Simulation summary

Compound; Space group; Functional; Result
V5O8; C2/m; r2SCAN+U; "unit cell volume 276.4 Å³; number of formula units Z 2"
SrLaAgSe3; Cmcm; r2SCAN meta-GGA; "cell volume V 667.1 Å³; number of atoms in the cell 24"
ordered Hg0.5Zn0.5O; P3m1; DFT (PBE); "unit cell volume 59.73 Å³; number of atoms in the cell 4"
PtMoSe4; C2/m; r2SCAN+rVV10; unit cell volume (Z = 2) 255.9 Å³
Hf4N3; R-3m; r2SCAN meta-GGA; cell volume V (hexagonal axes, Z = 3) 278.0 Å³
ordered CdTe0.75Se0.25; I-42m; r2SCAN meta-GGA; conventional cell volume (16 atoms) 538.2 Å³
CaLaNi2Pb2; P-3m1; r2SCAN meta-GGA; "cell volume V 138.6 Å³; number of formula units Z 1"
L12 Pd3Pb; -; DFT (PBEsol); cell volume (4 atoms) 65.80 Å³
LaAlO3 (lanthanum aluminum oxide); I4/mcm; DFT-LDA; "unit-cell volume 210.9 Å³; number of formula units Z 4"
TbMn2Ir2B4; P4_2; DFT (PBE); "volume of the unit cell 210.2 Å³; number of formula units Z 2; volume per atom 11.68 Å³"
YRh3P; I4mm; DFT (PBEsol); "volume of the unit cell 160.2 Å³; number of formula units Z 2"
InTaO4 (indium tantalate); C2; HSE06 hybrid DFT; "cell volume V 581.2 Å³; number of formula units Z 8"